Calculated properties

1. TaNb2V3N6 (P-6m2, No. 187): DFT-PBE formation energy -1.11 eV per atom
2. Pb2SnIF5 (Cm, No. 8): optB86b-vdW net magnetic moment 0.00 μB per atom